Calculated properties

When Rb3CeSc3Se8 (R-3m) is calculated with r2SCAN+rVV10, the minimum scandium–selenium bond distance d_min is 2.73 angstrom, the minimum cerium–selenium bond distance d_min is 2.84 angstrom and the minimum rubidium–selenium bond distance d_min is 3.40 angstrom.

We ran r2SCAN+rVV10 on InTe (P63/mmc) and found that its NN In–In separation is 2.78 angstrom and its minimum indium–tellurium bond distance d_min is 2.85 angstrom.

We ran r²SCAN on ScMg2Au6 (C2/c) and found that its minimum magnesium–gold bond distance d_min is 2.80 angstrom and its minimum scandium–gold bond distance d_min is 2.85 angstrom.

We ran r²SCAN on PdAg4 (C2/m) and found that its NN Ag–Ag separation is 2.79 angstrom and its minimum palladium–silver bond distance d_min is 2.80 angstrom.

We ran r²SCAN on Mn2Sn (P63/mmc) and found that its minimum manganese–tin bond distance d_min is 2.70 angstrom and its NN Mn–Mn separation is 2.81 angstrom.

When MnPd3Au2 (Cmmm) is calculated with r²SCAN, the minimum palladium–gold bond distance d_min is 2.76 angstrom and the minimum manganese–palladium bond distance d_min is 2.77 angstrom.

When TiPd9Sn2 (P4/mmm) is calculated with r²SCAN, the NN Pd–Pd separation is 2.73 angstrom, the minimum titanium–palladium bond distance d_min is 2.73 angstrom and the minimum palladium–tin bond distance d_min is 2.81 angstrom.

When GdAt2Cl (C2/m) is calculated with r2SCAN+rVV10, the minimum gadolinium–chlorine bond distance d_min is 2.68 angstrom and the minimum gadolinium–astatine bond distance d_min is 3.14 angstrom.

When Tl3Fe2PaO6 (P-3m1) is calculated with r2SCAN+U, the minimum iron–oxygen bond distance d_min is 1.86 angstrom, the minimum protactinium–oxygen bond distance d_min is 2.18 angstrom, the minimum thallium–oxygen bond distance d_min is 2.85 angstrom and the minimum thallium–iron bond distance d_min is 3.05 angstrom.

When C10H14N3NaO5S (P-1) is calculated with r2SCAN+rVV10, the minimum carbon–sulfur bond distance d_min is 1.70 angstrom and the minimum sodium–oxygen bond distance d_min is 2.33 angstrom.

When Ni4S (P-421c) is calculated with r²SCAN, the minimum nickel–sulfur bond distance d_min is 2.17 angstrom.

We ran r2SCAN+rVV10 on C12H12CdN12 (P-1) and found that its minimum carbon–hydrogen bond distance d_min is 1.08 angstrom, its minimum carbon–nitrogen bond distance d_min is 1.17 angstrom and its minimum cadmium–nitrogen bond distance d_min is 2.30 angstrom.